TlAg5F6 (C2/m, no. 12) / r²SCAN / calculated direct gap Eg^dir 1.65 eV / calculated E_gap with SO coupling 1.43 eV
Sc2HfIr2 (P-3m1, no. 164), +2.25% strain along [11-20], no Poisson relaxation / r²SCAN / average DOS within approximately ±0.2 eV of the Fermi level 0.577 states/eV per atom / total energy per atom referenced to zero strain 6.986 meV/atom / axial stress under uniaxial loading (tensile positive) 4.861 GPa
Ce2Dy6Lu4Pt3Al2Sn7O42 (P-3m1) / r²SCAN / formation energy from the elements -2.76 eV per atom
La2Ir3Sn5 (Cmc2_1, no. 36) / r²SCAN / lanthanum 5d density of states at the Fermi energy per eV per lanthanum atom 0.56 / lanthanum 4f density of states at the Fermi energy per eV per lanthanum atom 0.094 / iridium 5d density of states at the Fermi energy per eV per iridium atom 0.45 / tin 5s density of states at the Fermi energy per eV per tin atom 0.056 / tin 5p density of states at the Fermi energy per eV per tin atom 0.39
Mo4CoGaS8 (F-43m, no. 216) / HSE / maximum local spin moment 1.569 μ_B
In5P3S3 (Pmm2, no. 25) / r²SCAN+rVV10 (remark: without LO-TO splitting) / top zone-centre optical mode 370 cm⁻¹
La2MgAlTe5 (Cmc2_1, no. 36) / r²SCAN+rVV10 / N(EF) 0.25 per eV per atom
Y2ScPd3 (P-3m1, no. 164) / r²SCAN / bulk elastic modulus 101 GPa
RbNa2LaBr6 (R3) / r²SCAN+rVV10 / electric field gradient Vzz at Rb 2.41 ×10²¹ V/m² / ηQ(Rb) 0.00 / magnitude of e²qQ/h at the Rb site 7.78 MHz / highest zero-field quadrupole resonance frequency of the Rb nuclei 3.89 MHz / electric field gradient Vzz at La 0.76 ×10²¹ V/m² / ηQ(La) 0.00
ZrTa2C2 (Immm) / SG4 / average DOS within approximately ±0.2 eV of the Fermi level 0.316 states/eV per atom
Rb3NpPu2S6 (C2/m, no. 12) / r²SCAN+rVV10 / conduction-band density-of-states effective mass 6.9 m₀ / conduction-band effective DOS at 300 K 4.5e+20 cm⁻³ / ΔE to next CB (same spin) 0.04 eV / separation between the spin-up and spin-down conduction band minima 0.85 eV / hole effective mass 2.0 m₀ / hole DOS mass mdh 1.8 m₀
Ba2ZnAs2 (Cmc2_1, no. 36) / r²SCAN with spin–orbit coupling / spin splitting ΔEVB 0.00 meV / VB spin-splitting coefficient α 0.07 eV Å / magnitude of the conduction-band spin splitting 20 meV